Q: What does r2SCAN+rVV10 with HSE06 band edges give for Ia-3 Dy2O3(110) on R-3m RbDyO2(10-14) (remark: 4f levels left out)?
A: The valence offset (film less substrate) is -0.425 eV and the conduction offset (film less substrate) is 0.0305 eV.

Task: estimate the r2SCAN+rVV10 result for La4BiSbTe2 (P2/m, monoclinic).
Answer: absorption of a small sphere in water (400 to 700 nm) 11 μm²/μm³ and absorption of a small sphere in water (700 to 1350 nm) 14 μm²/μm³